First-principles data

Within r²SCAN+rVV10, Cu substituting for Ni (site 1 of 2) in Ni4ZnO8 [R-3m] (1 in 8) (remark: not the ground state; doubtful) is found to have a ΔE_sub of 1.35 eV.